Formula & Symmetry & Theory & Result \\
\hline
CaIn$_2$S$_4$ & #66 & DFT (r2SCAN) & electron mass (along a) 0.26 m_e; electron mass (along c) 0.78 m_e; electron mass (along b) 1.3 m_e \\
Zn$_4$MnO$_5$ & #156 & r2SCAN+U & electron mass (in the ab plane) 0.23 m_e; electron mass (along c) 0.28 m_e \\